First-principles data

1. InAuAg2Sc4 (No. 166): DFT-r2SCAN nearest neighbours (Sc–Au) 2.83 Å, nearest neighbours (Sc–Ag) 2.90 Å, nearest neighbours (Sc–In) 3.03 Å
2. SrB2O6H4 (No. 15): DFT-r2SCAN nearest neighbours (H–O) 0.97 Å, nearest neighbours (B–O) 1.45 Å, nearest neighbours (Sr–O) 2.48 Å
3. tetraindium tritelluride (No. 58): r2SCAN+rVV10 nearest neighbours (In–In) 2.78 Å, nearest neighbours (In–Te) 2.83 Å
4. Ru6V5Ta (No. 65): DFT-r2SCAN nearest neighbours (V–Ru) 2.59 Å, nearest neighbours (Ta–Ru) 2.65 Å
5. Ga3Mo2Nb4C3 (No. 15): DFT-r2SCAN nearest neighbours (Mo–C) 2.13 Å, nearest neighbours (Nb–C) 2.17 Å, nearest neighbours (Mo–Ga) 2.74 Å
6. NbVRh (Imma): DFT-r2SCAN nearest neighbours (V–V) 2.46 Å, nearest neighbours (V–Rh) 2.51 Å, nearest neighbours (Nb–V) 2.87 Å
7. Bi6Ca5Sr (No. 10): r2SCAN+rVV10 nearest neighbours (Bi–Bi) 3.15 Å, nearest neighbours (Ca–Bi) 3.35 Å, nearest neighbours (Sr–Bi) 3.47 Å
8. CuBiRbCl6 (No. 5): r2SCAN+rVV10 nearest neighbours (Cu–Cl) 2.29 Å, nearest neighbours (Bi–Cl) 2.62 Å, nearest neighbours (Rb–Cl) 3.22 Å